{"compound": "Na2H4TeO6", "space_group": "C2/c", "method": "r2SCAN+rVV10", "energy of formation [eV/atom]": -1.39}
{"compound": "C40 WSi2", "method": "r2SCAN+rVV10", "energy of formation [eV/atom]": -0.26, "experimental value": "WSi2 (I4/mmm): formation enthalpy = -91.8 kJ/mol"}
{"compound": "Ba2GdNbO6", "space_group": "I4/m", "method": "r²SCAN", "energy of formation [eV/atom]": -3.35}
{"compound": "La2TiPt4Ga3", "space_group": "P-4m2", "method": "r²SCAN", "energy of formation [eV/atom]": -1.05}